Simulation summary

| crystal | space group | system | functional | result |
|---|---|---|---|---|
| C14H6Ag2N2NiO10 | P-1 | - | r2SCAN+rVV10 | electron effective mass parallel to the layers 5.7 m₀; electron effective mass mn* (density of states) 3.6 m₀; conduction-band effective DOS at 300 K 1.7e+20 per cm³; E(next same-spin CB) − E(lowest CB) 0.07 eV; hole effective mass 4.1 m₀; effective hole mass in the layer plane 3.0 m₀ |
| MgHf2Ti | P4/mmm | - | DFT (r2SCAN) | absorptive part of the interband relative permittivity at 3 eV 14; absorptive part of the interband relative permittivity at 5 eV 7.0 |
| WVS4 | Cm | on the lattice of WMoS4 | r2SCAN+D3(BJ) | calculated band gap 0.00 eV |
| orthorhombic La2Zn3In5 | Ibam | - | DFT (r2SCAN) | absorptive part of the interband relative permittivity at 3 eV 16; absorptive part of the interband relative permittivity at 5 eV 5.5 |